[r²SCAN] cotunnite-type BaF2: molar heat capacity at constant volume at 50 K = 20.4 J/(mol K), molar heat capacity at constant volume at 100 K = 45.0 J/(mol K), molar heat capacity at constant volume at 200 K = 64.2 J/(mol K), molar heat capacity at constant volume at 298 K = 69.6 J/(mol K), molar heat capacity at constant volume at 600 K = 73.5 J/(mol K), molar heat capacity at constant volume at 1000 K = 74.4 J/(mol K); vs measured: BaF2 (Fm-3m): heat capacity = 71.1 J/(mol K) (300.7 K)
[r2SCAN+rVV10] Cd4Se3Te in No. 215: molar heat capacity at constant volume at 50 K = 92.8 J/(mol K), molar heat capacity at constant volume at 100 K = 152.8 J/(mol K), molar heat capacity at constant volume at 200 K = 185.6 J/(mol K), molar heat capacity at constant volume at 298 K = 192.8 J/(mol K), molar heat capacity at constant volume at 600 K = 197.6 J/(mol K), molar heat capacity at constant volume at 1000 K = 199.2 J/(mol K)
[r²SCAN] GdO24Y15 in No. 5: molar heat capacity at constant volume at 50 K = 96 J/(mol K), molar heat capacity at constant volume at 100 K = 316 J/(mol K), molar heat capacity at constant volume at 200 K = 652 J/(mol K), molar heat capacity at constant volume at 298 K = 808 J/(mol K), molar heat capacity at constant volume at 600 K = 944 J/(mol K), molar heat capacity at constant volume at 1000 K = 976 J/(mol K)
[r2SCAN+rVV10] RhSiTe3 in No. 148: molar heat capacity at constant volume at 50 K = 42.0 J/(mol K), molar heat capacity at constant volume at 100 K = 80.0 J/(mol K), molar heat capacity at constant volume at 200 K = 107.5 J/(mol K), molar heat capacity at constant volume at 298 K = 116.0 J/(mol K), molar heat capacity at constant volume at 600 K = 122.5 J/(mol K), molar heat capacity at constant volume at 1000 K = 124.0 J/(mol K)